Calculated properties

r²SCAN run on Hf₃Sn₂B₃ (0001) surface (P6̄m2), slab: large finished: energy of hydrogen adsorption with the regularized-restored SCAN (r²SCAN) functional = 0.06 eV